At the GGA-PBEsol level, NiRuCu2 (I4/mmm, no. 139) shows a mass per unit volume of 10.11 g/cm3, a mean nearest-neighbour distance of 2.540 Å, a lattice parameter along the a axis of 3.592 Å, a lattice constant c of 7.304 Å and an average nearest-neighbor distance at the 12-coordinate Ru site of 2.554 Å. At the r2SCAN+rVV10 level, B2SeS (R-3m) shows a mass per unit volume of 3.68 g/cm3. According to GGA-PBEsol, AlAs (biaxial ε_∥ = +1.5%, (110) plane) has a mass per unit volume of 3.618 g/cm3, a mean nearest-neighbour distance of 2.468 Å, a shortest As–neighbor distance in the first coordination shell of 2.468 Å, a longest As bond length in the first coordination shell of 2.485 Å and a strain along the (110) plane normal of -0.887 %. As measured, unstrained AlAs (F-43m) has a density of 3.729 g/cm³ (300 K). According to r²SCAN, BeB2O4 (Cc) has a mass per unit volume of 3.16 g/cm3 and an E_coh of 6.61 eV per atom.